| formula | symmetry | functional | result |
|---|---|---|---|
| MnPdP | P-62m | DFT (r2SCAN) | net magnetic moment 0.00 μB per atom |
| GaPt₅ | C2/m | DFT (r2SCAN) | formation energy -0.27 eV per atom |
| Pd₂LaCaGe₄ | Amm2 | DFT (r2SCAN) | absorption of a small sphere in water (400 to 700 nm) 19 μm²/μm³; absorption of a small sphere in water (700 to 1350 nm) 7.9 μm²/μm³ |
| Ag₂Pt₃PdS₆ | C2/m | MACE-MPA-0 (machine-learned potential) | formation energy -0.31 eV per atom |
| CoMnNbTi | F4̄3m | DFT (r2SCAN) | formation energy -0.15 eV per atom |
| Al₃Pt₄NiY₂ | P4̄m2 | DFT (r2SCAN) | resistivity times mean free path along worst axis 25.2 ×10⁻¹⁶ Ω m² |
| disodium hexafluorozirconate (Na₂ZrF₆) | P3̄1m | vdW-DF3-opt2 | bulk modulus 46 GPa |
| Bi₂Sr | Cmcm | r2SCAN+rVV10 | volume 33.3 Å³ per atom |